{"formula": "YHf4TaGa4", "sg": "Pm", "xc": "r2SCAN meta-GGA", "conventional cell volume [Å³]": 195.8, "number of formula units Z": 1, "volume per atom [Å³]": 19.58}
{"formula": "CdPbF6", "sg": "R-3", "xc": "r2SCAN+D3(BJ)", "cell volume V (hexagonal axes, Z = 3) [Å³]": 286.2}
{"formula": "NiSiP2", "sg": "Ima2", "xc": "DFT (PBEsol)", "unit cell volume (Z = 8) [Å³]": 531.2, "volume per atom [Å³]": 16.60}
{"formula": "In₂MoO₆", "sg": "P321", "xc": "r2SCAN+rVV10", "volume of the conventional unit cell [Å³]": 326.4, "number of atoms in the cell": 27, "volume per atom [Å³]": 12.09}
{"formula": "calcium thiosilicate", "sg": "P2₁", "xc": "r2SCAN meta-GGA", "conventional cell volume (Z = 2) [Å³]": 313.6}
{"formula": "Co₂Zn₂Ge", "sg": "P3̄m1", "xc": "r2SCAN meta-GGA", "unit-cell volume [Å³]": 67.60, "number of formula units Z": 1, "volume per atom [Å³]": 13.52}
{"formula": "In₅PAs₂Sb₂", "sg": "Imm2", "xc": "DFT (PBE)", "volume of the unit cell [Å³]": 630.5, "number of atoms in the cell": 20}
{"formula": "In4GeO8", "sg": "C2/m", "xc": "DFT-LDA", "cell volume V (26 atoms) [Å³]": 335.6}
{"formula": "Ga₄Pb", "sg": "I4/m", "xc": "HSE06 hybrid DFT", "volume of the unit cell (10 atoms) [Å³]": 210.2}
{"formula": "TaVTeSe7", "sg": "P1", "xc": "DFT (PBE)", "cell volume V [Å³]": 233.3, "number of formula units Z": 1, "volume per atom [Å³]": 23.33}
{"formula": "NbZrC₂", "sg": "R3̄m", "xc": "DFT (PBE)", "unit-cell volume (hexagonal axes, Z = 3) [Å³]": 145.0}
{"formula": "V₁₂FeCo₃", "sg": "Pmmm", "xc": "r2SCAN meta-GGA", "volume of the unit cell (16 atoms) [Å³]": 197.0}
{"formula": "ScAlSi₂O₇", "sg": "C2", "xc": "DFT (PBE)", "conventional cell volume [Å³]": 236.4, "number of atoms in the cell": 22, "volume per atom [Å³]": 10.75}
{"formula": "HfZrTi₂O₈", "sg": "Pmm2", "xc": "r2SCAN meta-GGA", "unit cell volume [Å³]": 126.3, "number of atoms in the cell": 12}
{"formula": "LaAuSn", "sg": "P63mc", "xc": "r2SCAN meta-GGA", "volume of the conventional unit cell [Å³]": 328.7, "number of formula units Z": 4}
{"formula": "metallic silver", "sg": "R3̄m", "xc": "r2SCAN meta-GGA", "unit cell volume (hexagonal axes, 9 atoms) [Å³]": 156.2}
{"formula": "zinc-blende BeSe", "sg": "F-43m", "xc": "r2SCAN+D3(BJ)", "volume of the unit cell [Å³]": 135.6, "number of atoms in the cell": 8}
{"formula": "ScRhPdCd", "sg": "F-43m", "xc": "HISS", "cell volume (16 atoms) [Å³]": 265.8}
{"formula": "SrPbSn₂O₆", "sg": "P4/mmm", "xc": "MACE-MPA-0 (machine-learned potential)", "volume of the unit cell [Å³]": 138.9, "number of atoms in the cell": 10}
{"formula": "WMoS₃Se", "sg": "Cm", "xc": "PET-MAD-S 1.6+D3(BJ) (machine-learned potential)", "unit cell volume [Å³]": 221.0, "number of formula units Z": 2}
{"formula": "HgSe", "sg": "Pnma", "xc": "HSE06+D3(BJ)", "cell volume V (Z = 4) [Å³]": 211.5, "volume per atom [Å³]": 26.44}
{"formula": "Be₃HgSe₄", "sg": "P4̄3m", "xc": "SCAN", "unit cell volume [Å³]": 158.4, "number of atoms in the cell": 8}
{"formula": "B1 zinc monoxide", "xc": "DFT (PBE)", "cell volume V [Å³]": 81.62, "number of atoms in the cell": 8}
{"formula": "Cs5Se2I", "sg": "I4/mcm", "xc": "r2SCAN+rVV10", "unit-cell volume [Å³]": 1455, "number of atoms in the cell": 32}